First-principles data

r²SCAN+U predicts that Rb3FeO3 in C2/m has a magnetic moment of 0.00 μB per formula unit.
r2SCAN gives monoclinic Li4MnOCl4 in Cm a magnetic moment of 0.00 μB per formula unit.
r²SCAN+D4 predicts that monoclinic SiXe15N16H16O48F32 in Cm has a magnetic moment of 0.00 μB per formula unit.
r²SCAN+U gives monoclinic cobalt trifluoride in C2/c a magnetic moment of 0.00 μB per formula unit.
r2SCAN predicts that monoclinic V3Fe3Sn4 in Cm (remark: the magnetic order is undecided) has a magnetic moment of 2.76 μB per formula unit.
r²SCAN+U gives cubic NbMoF6 in Fm-3m a magnetic moment of 1.00 μB per formula unit.
r2SCAN predicts that Li10Zn4O9 in P42/nmc has a magnetic moment of 0.00 μB per formula unit.
HSE06 predicts that orthorhombic Rb2SnP2 in Ibam has a magnetic moment of 0.00 μB per formula unit.
r²SCANh predicts that AuCu3-type YPd3 has a magnetic moment of 0.00 μB per formula unit.
r²SCAN+U gives triclinic Mo3(P2O7)2 in P-1 a magnetic moment of 0.00 μB per formula unit.
r2SCAN predicts that orthorhombic Zr2FePt in Pmma (remark: the magnetic order is undecided) has a magnetic moment of 1.6 μB per formula unit.
PBE+U predicts that orthorhombic Ba5Ti4VO15 in Cmmm (remark: another spin order may be lower) has a magnetic moment of 1.0 μB per formula unit.